Simulation summary

Compound & Symmetry & Method & Remark & Result \\
\hline
Fe$_{4}$Pd$_{3}$Pt & P4/mmm, No. 123 & DFT-r2SCAN & - & net magnetic moment per formula unit 14.06 μB \\
Y$_{4}$MgCr$_{3}$O$_{12}$ & P$\bar{1}$, No. 2 & r2SCAN+U & - & total spin moment 2.0 μB per formula unit \\
Tl$_{2}$MnSb$_{2}$S$_{6}$ & C2/m, No. 12 & r2SCAN+rVV10 & - & net magnetic moment per formula unit 3.18 μB \\
NdAgSeTe & R-3m & GAM & another spin order may be lower & net magnetic moment 3.0 μB/formula unit \\